First-principles data

Calculations on AgNi2S4 (P2/m, No. 10) ((001) in-plane biaxial strain of -1.6%) with r²SCAN yield a longest distance from Ag to its first shell of neighbours of 2.551 Å and a strain normal to the (001) plane of 1.847 %.